Simulation summary

Task: estimate the PBE result for YCoSn [P-62m, hexagonal].
Answer: net moment m per formula unit 0.00 μB

Task: estimate the PBEsol+SOC result for MgVBr$_{6}$ [R-3, rhombohedral] (remark: another spin order may be lower).
Answer: net magnetic moment 1.01 μB per formula unit

Q: What does r2SCAN give for Ti$_{3}$Re$_{2}$Pt [P4/mmm, tetragonal]?
A: The magnetic moment per formula unit is 0.00 μB.

Q: What does HSE06 give for KCaZnTa2N5 [Cc]?
A: The magnetic moment is 0.00 μB per formula unit.